Calculated properties

Within HSE06+SOC, electrons in Y2ZnO4 (C2/m) is found to have a Seebeck coefficient at 900 K and a carrier concentration of 1e+18 cm⁻³ of -560 uV/K, a Seebeck coefficient at 900 K and a carrier concentration of 1e+19 cm⁻³ of -363 uV/K and a Seebeck coefficient at 900 K and a carrier concentration of 1e+20 cm⁻³ of -177 uV/K.